First-principles data

triclinic Ge7Si25 (space group #1), (010)-oriented surface, Ge2Si6 termination above GeSi7, from the bulk band edges; r2SCAN; surface electron affinity (EA) 4.11 eV
Al2(SeO4)3 (space group R-3); r2SCAN; compression modulus 61 GPa
orthorhombic Ag2H2F5 (space group #71), (100)-oriented surface, 3.5 Å film; r2SCAN; slab thickness between the outermost nuclei 4.698 Å; minimum distance between any two atoms 0.955 Å
orthorhombic InAlS3 (space group #36), electrons as charge carriers; r2SCAN + SOC; largest ratio of power factor to scattering time at 300 K with a thermopower of at least 100 μV/K in magnitude 3.2 ×10¹⁰ W/(m K² s)
rhombohedral Zn3GaFeO6 (space group #160), on the lattice of Zn3InFeO6; EV93; density of states within about 0.4 eV of the Fermi energy 0.291 states/eV per atom; DOS spin polarization near EF -49.47 %; maximum local spin moment 2.519 Bohr magnetons
PtSi64 (space group P-43m); r2SCAN; atomic volume 20.0 Å³ per atom
h-BN (space group P63/mmc), C on N's site next to a vacancy of B; HSE06 (remark: C_N–v_B(+1) can rearrange into a lower defect; C_N–v_B can rearrange into a lower defect); charge-state transition level (+/-) referenced to the VBM 2.74 eV; charge-state transition level (+/-) under the CBM 2.82 eV
tetragonal LaSc2Co (space group #123); r2SCAN; Im ε_inter at ħω = 0.5 eV 31; Im ε_inter at ħω = 0.75 eV 28; Im ε_inter at ħω = 1 eV 33; Im ε_inter at ħω = 1.25 eV 28; Im ε_inter at ħω = 1.5 eV 30; Im ε_inter at ħω = 2 eV 20
monoclinic Sr2AsN2 (space group #12); r2SCAN; hull distance 84 meV atom⁻¹; cohesive energy Ec 4.03 eV atom⁻¹; density ρ 3.98 g/cc
monoclinic Cr6C3N (space group #12); r2SCAN; C44 156 GPa; C55 104 GPa; C66 188 GPa; C15 11.0 GPa; C25 -30.3 GPa; C35 57.2 GPa
orthorhombic MgZnRhO4 (space group #74); r2SCAN; density ρ 5.67 g/cc
hexagonal Hf2TlC (space group #194), electrons as charge carriers; r2SCAN + SOC (remark: The undoped crystal's own electrons and holes change the coefficient by 10 μV/K or more up to 10²¹ per cm³ at 300 K, up to 10²¹ at 600 K and up to 10²¹ at 900 K, and the second set's often at heavier doping and lower temperature too. Those values, of which some even have their sign reversed, hang on the overlap, and on giving electrons and holes the same relaxation time. r2SCAN can close a real gap. HSE06 gives these bands no gap); 600 K Seebeck coefficient when doped to 1e+18 carriers per cubic centimeter 12 μV K⁻¹; 600 K Seebeck coefficient when doped to 1e+19 carriers per cubic centimeter 12 μV K⁻¹; 600 K Seebeck coefficient when doped to 1e+20 carriers per cubic centimeter 12 μV K⁻¹; 600 K Seebeck coefficient when doped to 1e+21 carriers per cubic centimeter 9 μV K⁻¹